Calculated properties

| crystal | symmetry | case | method | result |
|---|---|---|---|---|
| SbAs3 | R3m, #160 | 121Sb Mössbauer parameters | r2SCAN+rVV10 | δ(Sb) relative to InSb -2.82 mm/s; e²qQ for Sb 4.03 mm/s; Vzz at the Sb nucleus -9.20 ×10²¹ V/m²; asymmetry parameter η of the Sb EFG tensor 0.00 |
| yttrium magnesium antimonide (Y6Mg5Sb) | Cmmm, #65 | 121Sb Mössbauer parameters | r²SCAN | δ(Sb) relative to InSb 1.26 mm/s; e²qQ for Sb -1.21 mm/s; Vzz at the Sb nucleus 2.77 ×10²¹ V/m²; asymmetry parameter η of the Sb EFG tensor 0.40 |
| barium tin bismuth antimonide (Ba2SnBiSb) | Pmmn, #59 | 121Sb Mössbauer parameters | r2SCAN+rVV10 | δ(Sb) relative to InSb -0.24 mm/s; e²qQ for Sb -14.71 mm/s; Vzz at the Sb nucleus 33.5 ×10²¹ V/m²; asymmetry parameter η of the Sb EFG tensor 0.47 |
| calcium scandium antimonide (CaScSb) | I4/mmm, #139 | 121Sb Mössbauer parameters | r2SCAN+rVV10 | δ(Sb) relative to InSb 1.84 mm/s; e²qQ for Sb 0.14 mm/s; Vzz at the Sb nucleus -0.32 ×10²¹ V/m²; asymmetry parameter η of the Sb EFG tensor 0.00 |
| SrIrSbO6 | P-31c | 121Sb Mössbauer spectrum | r²SCAN | δ(Sb) relative to InSb 6.44 mm/s; e²qQ for Sb -2.61 mm/s; Vzz at the Sb nucleus 5.95 ×10²¹ V/m²; asymmetry parameter η of the Sb EFG tensor 0.00 |
| strontium rhodium antimonide (Sr4RhSb) | C2/c, #15 | 121Sb Mössbauer parameters | r²SCAN | δ(Sb) relative to InSb 1.04 mm/s |